At the MACE-MPA-0 (machine-learned potential) level, CO$_2$ (#152) shows a unit-cell volume (9 atoms) of 66.44 Å³ and a volume per atom of 7.382 Å³. According to r2SCAN+rVV10, La6Si3Te14 (P3) has a unit cell volume (Z = 1) of 747.3 Å³.